rhombohedral AuSbSn4 (space group R-3m, rhombohedral) | PET-OMat-S (machine-learned potential) | unit cell volume (hexagonal axes) 521.9 Å³ | number of formula units Z 3
Al3Ga3PAs2Sb3 (space group Cm) | MACE-MPA-0 (machine-learned potential) | unit cell volume 624.7 Å³ | number of formula units Z 2 | volume per atom 26.03 Å³
trigonal C6Si5Ta (space group P3m1, trigonal) | PET-OMAD-S (machine-learned potential) | unit cell volume 131.7 Å³ | number of formula units Z 1
tetragonal Ru3ZnZr8 (space group P422, tetragonal) | r2SCAN | unit cell volume (12 atoms) 242.5 Å³
tetragonal Al2LaSiZn (space group I4mm, tetragonal) | r²SCAN+SOC | unit cell volume 193.9 Å³ | number of formula units Z 2 | volume per atom 19.39 Å³
Bi8SiF6 (space group P422) | r2SCAN | unit cell volume (Z = 1) 385.4 Å³ | volume per atom 25.69 Å³
rhombohedral C5HfTi4 (space group R-3m, rhombohedral) | vdW-DF3-opt2 | unit cell volume (hexagonal axes, 30 atoms) 315.5 Å³
wurtzite InN (space group P63mc) | PBEsol | unit cell volume (4 atoms) 63.36 Å³ | volume per atom 15.84 Å³
orthorhombic Ge3IrNi5 (space group Amm2, orthorhombic) | HSE06 | unit cell volume (Z = 2) 216.9 Å³
PtSSe (space group R-3m) | r²SCAN+D3(BJ) | unit cell volume (hexagonal axes) 364.3 Å³ | number of formula units Z 6
rhombohedral GaN2Sc (space group R-3m, rhombohedral) | LDA | unit cell volume (hexagonal axes) 119.9 Å³ | number of formula units Z 3
monoclinic Al2N7Sc5 (space group C2/m, monoclinic) | PBEsol | unit cell volume 292.3 Å³ | number of formula units Z 2
tetragonal AlCaPt2Sc (space group I-4m2, tetragonal) | r2SCAN | unit cell volume (10 atoms) 204.1 Å³
cubic Co2HfMg (space group Fm-3m, cubic) | MS1 | unit cell volume (16 atoms) 223.7 Å³ | volume per atom 13.98 Å³
triclinic B2BaGeS6 (space group P1, triclinic) | r2SCAN | unit cell volume (10 atoms) 198.6 Å³
cobalt blue (CoAl2O4) | r²SCAN+U | unit cell volume 532.6 Å³ | number of formula units Z 8